crystal  symmetry  system  method  remark  result
amorphous In₂O₃-HfO₂-SiO₂ (molar ratio 41.8:34:24.1)  -  -  r²SCAN+rVV10  a learned potential made the glass  phonon entropy Sph (T = 300 K) 2.50 k_B per atom; energy of zero-point motion 69.8 meV per atom
CaCo₂Si₂  I4/mmm, No. 139  +2.4% biaxial strain in (001), no Poisson relaxation  PBEsol+DMFT  -  electronic specific-heat coefficient γ 7.370 mJ/(mol K²)
MoPt₂Cu  Pmmm, No. 47  -  PBEsol+DMFT  -  electronic specific-heat coefficient γ 7.412 mJ/(mol K²)
Nb₂W₇  P3̄m1, No. 164  -  PBEsol+DMFT  -  electronic specific-heat coefficient γ 7.821 mJ/(mol K²)